DFT results

Pr6OsTe2 [P-62m] by r2SCAN -> relative spread of the superconducting gap Δk across the Fermi surface in r2SCAN 48 %, ξ_clean 83 nm, London magnetic penetration depth of the defect-free crystal from r2SCAN 155 nm, electron–phonon coupling constant times mean square phonon energy in r2SCAN 47 meV², logarithmic average phonon frequency ω_log in r2SCAN 5.5 meV